Task: estimate the BLYP result for tetragonal ZrSrO3 [No. 140].
Answer: cell volume 292.7 Å³ and number of formula units Z 4

Q: What does AM05 give for TiScBa2O6 [No. 225] (remark: doubtful)?
A: The volume of the unit cell is 538.7 Å³, the number of atoms in the cell is 40 and the volume per atom is 13.47 Å³.

Q: What does r2SCAN+rVV10 give for 1T-ZrSe2 [P-3m1]?
A: The unit cell volume (Z = 1) is 76.86 Å³.

Q: What does r²SCAN give for Zr3Mg5 [No. 123]?
A: The unit-cell volume is 181.4 Å³ and the number of atoms in the cell is 8.

Task: estimate the optB88-vdW result for AgAlTe2 [I-42d].
Answer: volume of the conventional unit cell 512.5 Å³ and number of atoms in the cell 16

Task: estimate the GGA-PBE result for Ir7Hf4Si6 [No. 229].
Answer: unit cell volume 526.7 Å³ and number of atoms in the cell 34

Task: estimate the r²SCAN result for hcp Pd [No. 194].
Answer: unit cell volume (2 atoms) 29.98 Å³

Q: What does PBE+D3(BJ) give for WSeS [No. 164]?
A: The volume of the unit cell is 223.2 Å³ and the number of formula units Z is 4.

Task: estimate the r²SCAN result for Bi2BaS4 [No. 62].
Answer: volume of the unit cell (Z = 4) 769.4 Å³

Q: What does MACE-MPA-0 (machine-learned potential) give for Ni10Pd2Pt2CoMn [No. 139]?
A: The volume of the conventional unit cell (32 atoms) is 395.4 Å³.

Task: estimate the GGA-PBEsol result for ZnNaP [No. 186].
Answer: conventional cell volume 131.8 Å³, number of atoms in the cell 6 and volume per atom 21.96 Å³

Q: What does optB86b-vdW+U give for CsZn2GaSe4 [I222]?
A: The unit cell volume is 472.2 Å³ and the number of formula units Z is 2.

Q: What does MS2 give for L12 MnNi3 [No. 221]?
A: The volume of the conventional unit cell (Z = 1) is 43.59 Å³.

Task: estimate the WC result for RuTeSe [P213].
Answer: volume of the unit cell (12 atoms) 242.0 Å³

Q: What does r²SCAN give for ZnGeWO6 [No. 149]?
A: The unit cell volume (9 atoms) is 96.21 Å³.

Task: estimate the r2SCAN+U result for delafossite AlCuO2 [No. 166].
Answer: unit cell volume (hexagonal axes) 118.8 Å³ and number of formula units Z 3